NaLiPuCl₅ (C2/c) was studied in r²SCAN+U, where its energy above hull (E_hull) equals 51 meV atom⁻¹ and its mass density equals 3.35 g/cc. Rb₅VO₄F₂ (Amm2) was studied in r2SCAN meta-GGA, where its m_e*[010] equals 0.66 m_e, its m_e* along c equals 0.68 m_e and its electron effective mass along the a axis equals 0.86 m_e. Within r2SCAN meta-GGA, La₆Ir₃Sn (P2₁/m) is found to have a worst-axis ρ_0λ of 56.0 ×10⁻¹⁶ Ω m². BaYFeO₄ (Pnma) was studied in HSE06 hybrid DFT, where its highest Fe on-site moment magnitude within atom-centered spheres equals 3.95 Bohr magnetons and its highest O on-site moment magnitude within atom-centered spheres equals 0.12 Bohr magnetons. NaVOF₄·H₂O (Pna2₁) was studied in r2SCAN meta-GGA, where its energy separation between the two highest valence bands equals 0.00 eV. Cd₃Mg₂STe₄ (R3m) was studied in GGA-PBEsol, where its lowest ω_opt(Γ) (< 0 if imaginary) equals 21.52 cm⁻¹. Within a dielectric-dependent hybrid + SOC, the junction between Sr₀.₅Pb₀.₅Sn₀.₅Ti₀.₅O₃ and PbTiO₃ on a (001) PbTiO₃ substrate is found to have a valence band lineup (Sr₀.₅Pb₀.₅Sn₀.₅Ti₀.₅O₃ measured from PbTiO₃) of -0.289 eV, a computed bandgap of Sr₀.₅Pb₀.₅Sn₀.₅Ti₀.₅O₃ of 3.807 eV and a computed bandgap of PbTiO₃ of 2.467 eV. ScCo₂B₂C (I4/mmm) was studied in r2SCAN meta-GGA (remark: metallic, and in good metals electrons carry most of the heat), where its ratio of bulk modulus to shear modulus equals 2.21, its longitudinal acoustic velocity equals 7.87 km s⁻¹, its shear-wave speed c_s equals 4.18 km s⁻¹, its mean sound speed equals 4.67 km s⁻¹, its θ_Debye equals 647 K and its κ_min equals 2.0 W/(m·K). Within r2SCAN meta-GGA, Ca₄Ni₂RhC₅ (C2/m) is found to have an atomic volume of 16.0 Å3/atom. Within r²SCAN with HSE06 band edges, the H interstitial (Hᵢ) in Ge₂SiO₆ (C2/c) is found to have a transition level ε(+/-) measured from the VBM of 4.41 eV and a transition level ε(+/-) measured down from the CBM of 1.49 eV. Fe₃Al₂Ge₄ (Cmcm) was studied in r2SCAN meta-GGA, where its mass density equals 6.79 g/cc and its cohesion energy equals 4.05 eV/atom. NbWB₃ (Cmcm) was studied in r2SCAN meta-GGA, where its unscreened free-carrier plasma energy ħω_p equals 5.75 eV, its lowest principal unscreened plasma frequency equals 4.01 eV, its −Re(ε)/Im(ε) at a wavelength of 633 nm equals 0.60, its solar-weighted absorptance of an optically thick sample equals 31 %, its daylight transmittance of a 10 nm film equals 20 % and its width of the energy range where the principal components of Re ε differ in sign equals 0.00 eV.